Q: What does r²SCAN give for hexagonal Na6ZnS4 in P63mc?
A: The K/G is 2.13, the longitudinal sound velocity vL is 4.88 km/s, the transverse speed of sound is 2.63 km/s, the mean sound velocity vm is 2.93 km/s, the Debye temperature is 315 K and the amorphous limit of the lattice thermal conductivity is 0.73 W/m-K.